Compound & Space group & System & Method & Result \\
\hline
TiTa3O6 & R-3 & (21-34) surface, outermost layer TiTa3O6, subsurface TiTa3O6, from the bulk band edges & r2SCAN+U & surface electron affinity χ 3.06 eV \\
MgGa2SiN4 & I-42m & - & PET-OMAD-S+D3(BJ) (machine-learned potential) & formation energy -1.02 eV atom⁻¹ \\
Cs2KMg3P3 & P4/nmm & - & r2SCAN+rVV10 & average volume per atom 27.1 Å³ per atom \\
CaGa2O4 & Pna2_1 & electron transport & HSE06+SOC & Seebeck coefficient α for a doping density of 1e+18/cm³ at 900 K -511 μV K⁻¹; Seebeck coefficient α for a doping density of 1e+19/cm³ at 900 K -315 μV K⁻¹; Seebeck coefficient α for a doping density of 1e+20/cm³ at 900 K -139 μV K⁻¹ \\
ordered BaZn2Ge0.5Si1.5 & P-4m2 & - & DFT-r2SCAN & nearest-neighbour bond length d(Zn–Si) 2.54 angstrom; nearest-neighbour bond length d(Zn–Ge) 2.62 angstrom; nearest-neighbour bond length d(Ba–Si) 3.38 angstrom \\
CaH2P2O7 & C2/c & substitutional Mg impurity at the Ca site & r2SCAN with HSE06 band edges & E(+/0) - E_VBM 1.61 eV; E_CBM - E(+/0) 6.08 eV \\
RbAg2PSe2S2 & C2 & - & r2SCAN+rVV10 & effective mass of holes at 3° to the ab-plane normal 0.31 mₑ; hole mass along the b-axis 0.45 mₑ; effective hole mass along a direction 3° from the a axis 1.0 mₑ \\
Al2GeO4F2 & Pnma & interstitial H & DFT-HSE06 & E(+/−) - E_VBM 4.98 eV; E_CBM - E(+/−) 1.49 eV \\
CrAu4 & I4/m & - & DFT-r2SCAN & rms atomic displacement of chromium per Cartesian direction at 0 K 0.046 angstrom; rms atomic displacement of gold per Cartesian direction at 0 K 0.034 angstrom \\
Ca3RhN3 & P6_3/m & - & DFT-r2SCAN & unscreened free-electron (Drude) plasma energy 1.20 eV; lowest principal unscreened plasma frequency 0.84 eV; lowest plasmon energy 0.76 eV; width of the transparency window above the plasmon 0.15 eV; total solar absorptance of an opaque surface 73 %; VLT (10 nm film) 61 % \\
Bi2Mo3Te3 & P2_1/m & - & r2SCAN+rVV10 & magnetic moment per atom 0.00 μB/atom \\
Ti3Rh4As4 & Pm & - & DFT-r2SCAN & nearest-neighbour bond length d(Rh–As) 2.39 angstrom; nearest-neighbour bond length d(Ti–As) 2.57 angstrom \\
ZnAl4As4S & R3m & - & SG4 & m_h* (harmonic average over directions) 0.290 mₑ \\
InB2Al2P5 & C222_1 & - & DFT-HSE06 & computed VBM–CBM gap 1.27 eV \\
Mn2PdTe4 & Fd-3m & - & r2SCAN+rVV10 & zz component of the Mn electric-field-gradient tensor in its principal axis system -0.44 ×10²¹ V/m²; Mn quadrupolar asymmetry parameter η_Q 0.00; size of the Mn NMR quadrupolar coupling C_Q 3.53 MHz; highest pure quadrupole resonance frequency of manganese 1.06 MHz; zz component of the Pd electric-field-gradient tensor in its principal axis system 0.00 ×10²¹ V/m²; zz component of the Te electric-field-gradient tensor in its principal axis system 3.60 ×10²¹ V/m² \\
NaMn3Cl8 & C2/m & - & r2SCAN+U+rVV10 & magnetic moment per atom 1.17 μB/atom \\
Sr4YSe5 & I4/m & - & r2SCAN+rVV10 & CIELAB lightness 40; CIE a* -2; color parameter b* -10; chroma C* 10 \\
CaLa3N4 & Pm-3m & - & r2SCAN+SOC & m_L(La) with spins along the a direction 0.003 μ_B \\
Gd4Al4O11 & Pm & - & DFT-HSE06 & high-frequency dielectric constant ε_∞ 4.83; refractive index 2.20; birefringence δ 0.160; reflectance in the transparent region below the gap 0.140; electronic dipole polarizability 27.6 Å³ per formula unit \\
Y3Mg3Ag2Al & P-62m & - & DFT-r2SCAN & average volume per atom 23.7 Å³ per atom \\
Zr2CoPdCu & P2_1/m & - & DFT-r2SCAN & density of states at the Fermi level 0.71 per eV per atom \\
CaZn(SO4)2 & C2/m & electrons & HSE06+SOC & Seebeck coefficient α for a doping density of 1e+18/cm³ at room temperature -412 μV K⁻¹; Seebeck coefficient α for a doping density of 1e+19/cm³ at room temperature -221 μV K⁻¹; Seebeck coefficient α for a doping density of 1e+20/cm³ at room temperature -73 μV K⁻¹ \\
FeB-type ZrGe(001)/trigonal HfTe2(0001) interface & - & - & r2SCAN+rVV10 & work of separation 0.89 J/m2; minimum distance across the interface d_min 2.85 angstrom; contact potential V_c -0.91 eV \\
Hg4TeSO8 & P2 & atomically thin sheet, layer number N = 1 & rev-vdW-DF2 & cleavage energy 0.45 J/m2 \\